compound  space group  method  remark  result
Ag$_9$Zn$_2$Sn  P4/mmm  DFT (r2SCAN)  -  unit-cell volume 207.1 Å³; number of formula units Z 1
Hf$_5$MoNi$_4$  P4/mmm  DFT (r2SCAN)  -  unit-cell volume (10 atoms) 163.0 Å³
Cs$_5$Sb$_2$I$_2$  Cmce  r2SCAN+rVV10  -  unit-cell volume (Z = 4) 1838 Å³
TiSiC$_2$  P6$_3$mc  DFT-PBEsol  -  unit-cell volume (Z = 2) 92.46 Å³
KHgAs$_3$O$_6$  R3  MACE-MPA-0 (machine-learned potential)  -  unit-cell volume (hexagonal axes) 676.1 Å³; number of atoms in the cell 33
K$_3$Np$_2$PuTe$_6$  C2/m  r2SCAN+rVV10  -  unit-cell volume (Z = 2) 879.6 Å³
Ni2ErSb2  P4/nmm, tetragonal  DFT-PBE  -  unit-cell volume (Z = 2) 193.3 Å³
Au4HgIn3  Pmm2  r2SCAN+rVV10  -  unit-cell volume 164.6 Å³; number of atoms in the cell 8; volume per atom 20.58 Å³
GeSi$_9$  Cm  MACE-MPA-0 (machine-learned potential)  -  unit-cell volume 413.8 Å³; number of formula units Z 2
La$_3$Cu$_2$Al$_2$  Immm  DFT (r2SCAN)  -  unit-cell volume 349.0 Å³; number of formula units Z 2; volume per atom 24.93 Å³
Ba$_2$Nb$_3$VO$_{12}$  P1  DFT (r2SCAN)  -  unit-cell volume (18 atoms) 244.6 Å³
LaScO$_3$ (lanthanum scandate)  P3m1  SevenNet-l3i5+D3(BJ) (machine-learned potential)  -  unit-cell volume (Z = 1) 69.03 Å³
Nd2HgGeO6  P4/mmm  DFT-PBEsol  -  unit-cell volume (Z = 1) 131.5 Å³; volume per atom 13.15 Å³
PdAlTe$_4$  P$\bar{1}$  PET-OMat-S (machine-learned potential)  -  unit-cell volume (Z = 1) 157.9 Å³
Ca$_2$As  I4/mmm  DFT (r2SCAN)  -  unit-cell volume 327.6 Å³; number of atoms in the cell 12
chalcopyrite copper gallium sulfide  I$\bar{4}$2d  DFT (r2SCAN)  -  unit-cell volume 297.4 Å³; number of formula units Z 4
In$_3$Ga$_5$N$_8$  Pm  DFT-PBEsol  -  unit-cell volume 204.6 Å³; number of formula units Z 1; volume per atom 12.79 Å³
NbW  P3m1  DFT-PBEsol  -  unit-cell volume (Z = 3) 102.0 Å³
SnIn$_2$Se$_4$  R$\bar{3}$m  r2SCAN+rVV10  doubtful: two programs disagree under rev-vdW-DF2  unit-cell volume (hexagonal axes) 545.8 Å³; number of formula units Z 3; volume per atom 25.99 Å³
BaMoSe$_3$  P6$_3$/mmc  MACE-MPA-0 (machine-learned potential)  -  unit-cell volume 253.8 Å³; number of atoms in the cell 10
SrSnO$_3$ (strontium stannate)  Imma  SevenNet-0 (machine-learned potential)  -  unit-cell volume 275.8 Å³; number of formula units Z 4
trigonal Se  P3221  PET-MAD-S 1.6+D3(BJ) (machine-learned potential)  doubtful: it relaxed to a cell whose proportions differ from the given one's by over 8%  unit-cell volume (3 atoms) 82.85 Å³
MgTa2O6  P42/mnm  DFT (r2SCAN)  -  unit-cell volume (Z = 2) 205.2 Å³
InGe  I$\bar{4}$m2  DFT-PBEsol  -  unit-cell volume 88.44 Å³; number of atoms in the cell 4
ReNi$_2$Si  Fm$\bar{3}$m  SevenNet-l3i5 (machine-learned potential)  -  unit-cell volume (Z = 4) 196.3 Å³
Heusler Co$_2$FeGe  Fm$\bar{3}$m  DFT (LDA)  -  unit-cell volume (16 atoms) 173.6 Å³
LiNa$_7$O$_4$  C2/m  DFT-PBEsol  -  unit-cell volume (24 atoms) 364.4 Å³
NbHfPb2O6  P4/mmm, tetragonal  DFT (r2SCAN)  -  unit-cell volume (Z = 1) 137.5 Å³; volume per atom 13.75 Å³
In$_3$GaPAs$_3$  P3m1  hybrid DFT (HSE06)  -  unit-cell volume 211.1 Å³; number of formula units Z 1
Sc$_4$N  C2/c  r2SCAN+rVV10  -  unit-cell volume (Z = 4) 393.2 Å³; volume per atom 19.66 Å³
Hg3OsF6  C2/m  r2SCAN+rVV10  -  unit-cell volume 322.8 Å³; number of atoms in the cell 20
Hf$_2$Ta$_5$  I4/mmm  DFT-PBEsol  -  unit-cell volume (Z = 2) 262.0 Å³